Computed values

crystal  space group  case  functional  remark  result
CuAu-type InGaAs2  -  C_As–Si_In, an ordered alloy  DFT-r2SCAN  C_As–Si_In(0) can rearrange into a lower defect  lowest energy found relative to the nearest pair (charge 0, 4.8 Å apart) 0.06 eV; lowest energy found relative to the nearest pair (charge 0, 4.91 Å apart) 0.06 eV
zincblende GaAs  -  Be_Ga–Te_As  DFT-r2SCAN  -  lowest energy found relative to the nearest pair (charge 0, 4.7 Å apart) 0.22 eV
cubic Sc2O3  Ia-3  vacancy of O next to a vacancy of O  DFT-r2SCAN  -  lowest energy found relative to the nearest pair (charge +4, 4.2 Å apart) 0.77 eV; lowest energy found relative to the nearest pair (charge +4, 4.34 Å apart) 0.07 eV; lowest energy found relative to the nearest pair (charge +4, 4.48 Å apart) -0.18 eV
β-Ga2O3  C2/m  N on O's site next to N on O's site  DFT-r2SCAN  -  lowest energy found relative to the nearest pair (charge -2, 4.14 Å apart) -0.16 eV
zinc-blende GaP  F-43m  Si on Ga's site next to Te on P's site  DFT-r2SCAN  -  lowest energy found relative to the nearest pair (charge +2, 4.52 Å apart) -0.24 eV
monoclinic HfO2  -  Al_Hf–Sr_Hf  DFT-r2SCAN  -  lowest energy found relative to the nearest pair (charge -3, 4.54 Å apart) 0.49 eV
diamond (C)  -  Al_C–S_C  DFT-r2SCAN  -  lowest energy found relative to the nearest pair (charge +1, 2.52 Å apart) 0.33 eV; lowest energy found relative to the nearest pair (charge +1, 2.95 Å apart) 0.82 eV; lowest energy found relative to the nearest pair (charge +1, 3.56 Å apart) 1.12 eV
HfSiO4  I41/amd  Al on Si's site next to Si on Hf's site  DFT-r2SCAN  Al_Si–Si_Hf can rearrange into a lower defect  lowest energy found relative to the nearest pair (charge -1, 4.65 Å apart) 0.58 eV